{"compound": "low quartz (SiO2)", "system": "C-for-Si substitution paired with a vacant Si site", "method": "PBE0", "remark": "C_Si–v_Si(0) may not be converged; C_Si–v_Si can rearrange into a lower defect", "binding energy (positive if they attract) (C_Si(0) + v_Si(0) → C_Si–v_Si(0)) [eV]": 0.67}
{"compound": "HfO2", "space_group": "Pca2_1", "system": "La-for-Hf substitution paired with a Ta-for-Hf substitution", "method": "r2SCAN", "binding energy (positive if they attract) (La_Hf(0) + Ta_Hf(+1) → La_Hf–Ta_Hf(+1)) [eV]": 0.16, "binding energy (positive if they attract) (La_Hf(-1) + Ta_Hf(+1) → La_Hf–Ta_Hf(0)) [eV]": 0.31, "binding energy (positive if they attract) (La_Hf(-1) + Ta_Hf(0) → La_Hf–Ta_Hf(-1)) [eV]": 0.21, "binding energy (positive if they attract) (La_Hf(-1) + Ta_Hf(-2) → La_Hf–Ta_Hf(-3)) [eV]": 0.25}
{"compound": "bixbyite In2O3", "space_group": "Ia-3", "system": "Mg-for-In substitution paired with a Ti-for-In substitution", "method": "HSE06", "binding energy (positive if they attract) (Mg_In(0) + Ti_In(+1) → Mg_In–Ti_In(+1)) [eV]": 0.12, "binding energy (positive if they attract) (Mg_In(-1) + Ti_In(+1) → Mg_In–Ti_In(0)) [eV]": 0.43}
{"compound": "hexagonal La2O3", "space_group": "P-3m1", "system": "Y-for-La substitution paired with a Zr-for-La substitution", "method": "HSE06", "remark": "a level of Y_La(-1) may be missing", "binding energy (positive if they attract) (Fermi level at the conduction band's bottom) [eV]": 0.03}
{"compound": "InGaZnO4", "space_group": "P2/m", "system": "Ga on Zn's site next to Hf on In's site, an ordered alloy", "method": "PBE0", "binding energy (positive if they attract) (Ga_Zn(+1) + Hf_In(+1) → Ga_Zn–Hf_In(+2)) [eV]": -0.23}
{"compound": "alpha-Al2O3", "system": "C-for-Al substitution paired with an Y-for-Al substitution", "method": "HSE06", "remark": "the host may rearrange around C_Al–Y_Al(+3)", "binding energy (positive if they attract) (Fermi level at the valence band's top) [eV]": 0.22}
{"compound": "rutile SnO2", "space_group": "P4_2/mnm", "system": "Ta-for-Sn substitution paired with a vacant Sn site", "method": "PBE0", "remark": "Ta_Sn–v_Sn can rearrange into a lower defect; v_Sn can rearrange into a lower defect", "binding energy (positive if they attract) (Ta_Sn(+1) + v_Sn(-3) → Ta_Sn–v_Sn(-2)) [eV]": 2.75}
{"compound": "monoclinic ZrO2", "space_group": "P21/c", "system": "interstitial F next to interstitial F", "method": "HSE06", "remark": "the host may rearrange around F_i–F_i(0); the host may rearrange around F_i(0); F_i can rearrange into a lower defect", "binding energy (positive if they attract) (between neutral defects) [eV]": 1.72}